First-principles data

At the r2SCAN level, rhombohedral TiVSe₃ (titanium vanadium selenide) in R3̄, No. 148 shows a unit cell volume (hexagonal axes) of 619.5 Å³, a number of formula units Z of 6 and a volume per atom of 20.65 Å³.